DFT results

- N7Sr5W2 [P-1, no. 2]: r²SCAN shortest W–N bond length 1.83 Å, shortest Sr–N bond length 2.55 Å
- B3Ca8N8 [C2/m, no. 12]: r²SCAN shortest B–N bond length 1.36 Å, shortest Ca–N bond length 2.31 Å
- Ag2Y [Imma, no. 74]: r²SCAN Ag–Ag nearest-neighbor distance 2.71 Å, shortest Y–Ag bond length 3.10 Å
- O14Pb5Ti5 [P1, no. 1]: r²SCAN shortest Ti–O bond length 1.73 Å, shortest Pb–O bond length 2.42 Å
- Li2S4ScU [P2/m, no. 10]: r²SCAN shortest Sc–S bond length 2.62 Å, shortest Li–S bond length 2.64 Å, shortest U–S bond length 2.75 Å
- Cs2F5NaOSn [I4mm, no. 107]: r²SCAN shortest Sn–O bond length 1.90 Å, shortest Sn–F bond length 2.01 Å, shortest Na–O bond length 2.26 Å, shortest Cs–O bond length 3.10 Å
- BaBiO4Rb [I4mm, no. 107]: r²SCAN shortest Bi–O bond length 2.03 Å, shortest Ba–O bond length 2.65 Å, shortest Rb–O bond length 2.72 Å
- Sc3ZrNi4 [R-3m]: r²SCAN shortest Zr–Ni bond length 2.68 Å, shortest Sc–Ni bond length 2.70 Å
- Cl6GaLiTh [P-31c, no. 163]: r2SCAN+rVV10 shortest Li–Cl bond length 2.58 Å, shortest Th–Cl bond length 2.69 Å, shortest Ga–Cl bond length 2.97 Å
- Ir5RuV2 [Pbam, no. 55]: r²SCAN shortest V–Ir bond length 2.65 Å, shortest V–Ru bond length 2.66 Å, Ir–Ir nearest-neighbor distance 2.69 Å
- Ru2HfSb [P4/mmm]: r²SCAN shortest Ru–Hf bond length 2.79 Å, shortest Ru–Sb bond length 2.79 Å
- Ga3Nb2 [Fdd2, no. 43]: r²SCAN Ga–Ga nearest-neighbor distance 2.57 Å, shortest Nb–Ga bond length 2.69 Å
- Ge12P3Si17 [P1, no. 1]: r²SCAN shortest Si–P bond length 2.21 Å, shortest Ge–P bond length 2.32 Å, Si–Si nearest-neighbor distance 2.33 Å, shortest Ge–Si bond length 2.37 Å
- CNiTi [P-62m, no. 189]: r²SCAN shortest Ni–C bond length 2.12 Å, shortest Ti–C bond length 2.28 Å
- KNiBr4 [P-1]: r2SCAN+U+rVV10 shortest Ni–Br bond length 2.44 Å, shortest K–Br bond length 3.24 Å
- LaP2Y [R-3m, no. 166]: r2SCAN+rVV10 shortest Y–P bond length 2.88 Å, shortest La–P bond length 2.98 Å